Computed values

PBEsol+U predicts that tetragonal LaScVAsO$_{8}$ [I$\bar{4}$m2] has an alloy formation enthalpy from the I$\bar{4}$m2 parent compounds Sc$_{2}$VAsO$_{8}$ and La$_{2}$VAsO$_{8}$ of 48.24 meV per atom.